Calculated properties

When NaCu2Se2 (space group #84) is calculated with r2SCAN+rVV10, the density is 4.81 g/cm3, the cohesive energy is 3.46 eV/atom and the total DOS at the Fermi energy is 0.281 per eV per atom.
When RbSn2Ta3O10 (space group #38) is calculated with r²SCAN, the density is 7.11 g/cm3 and the cohesive energy is 6.26 eV/atom.
When RhB (space group #194) is calculated with r²SCAN, the density is 9.35 g/cm3, the energy relative to competing phases is -64 meV atom⁻¹, the cohesive energy is 6.25 eV/atom and the total DOS at the Fermi energy is 0.13 per eV per atom.
When KB2F7 (space group #14) is calculated with r²SCAN, the density is 2.13 g/cm3, the energy relative to competing phases is 10 meV atom⁻¹ and the cohesive energy is 5.08 eV/atom.
We ran GGA-PBE on Cr3RhN (space group #221) and found that its density is 8.01 g/cm3, its energy relative to competing phases is 4 meV atom⁻¹, its cohesive energy is 4.94 eV/atom and its total DOS at the Fermi energy is 0.99 per eV per atom.
When NiTa2O6 (space group P21/c) is calculated with r2SCAN+U, the density is 8.37 g/cm3 and the energy relative to competing phases is 16 meV atom⁻¹.
We ran r²SCAN on In2AlN2Sb (space group #119) and found that its density is 6.111 g/cm3, its mean nearest-neighbour distance is 2.210 Å, its lattice parameter along the a axis is 3.228 Å, its unit-cell parameter c is 21.20 Å and its average of the 4 shortest interatomic distances from the N site is 2.033 Å.
We ran GGA-PBE on Lu2Nb2CN3 (space group #166) and found that its density is 10.10 g/cm3, its energy relative to competing phases is 12 meV atom⁻¹, its cohesive energy is 7.05 eV/atom and its total DOS at the Fermi energy is 0.24 per eV per atom.
When YOs2Si2 (space group #139) is calculated with r2SCAN+rVV10, the density is 10.54 g/cm3, the energy relative to competing phases is -94 meV atom⁻¹, the cohesive energy is 7.01 eV/atom and the total DOS at the Fermi energy is 0.51 per eV per atom.
When BaLaMgTaO6 (space group #82) is calculated with r²SCAN, the density is 7.31 g/cm3, the energy relative to competing phases is 20 meV atom⁻¹ and the cohesive energy is 6.64 eV/atom.
When zinc-blende FeAs is calculated with r²SCAN, the density is 5.14 g/cm3, the cohesive energy is 3.55 eV/atom and the total DOS at the Fermi energy is 0.048 per eV per atom. When FeAs (Pnma) is measured, the density is 7.83 g/cm³.
We ran r²SCAN on Ba3(AsO4)2 (space group #166) and found that its density is 5.57 g/cm3, its energy relative to competing phases is -171 meV atom⁻¹ and its cohesive energy is 5.18 eV/atom. Experimentally, Ba3(AsO4)2 (R-3m) has a density of 5.6 g/cm³ (trigonal).